We ran HSE on Ti₁₂Hf₃Ba₁₆SiO₄₈ (space group No. 160) (NM calculation) and found that its formation energy is -3.23 eV/atom. We ran r²SCAN on Sr5Al2Sn7 (space group C2/m) and found that its mean Bader basin volume (Sr) is 21.9 Å³, its mean Bader basin volume (Al) is 19.0 Å³ and its mean Bader basin volume (Sn) is 41.5 Å³.